Crystal & Symmetry & Method & Volume of the conventional unit cell [Å³] & Number of atoms in the cell \\
\hline
Ni$_{4}$PtCo$_{2}$Fe & P$\bar{4}$m2, No. 115 & DFT (PBEsol) & 89.62 & 8 \\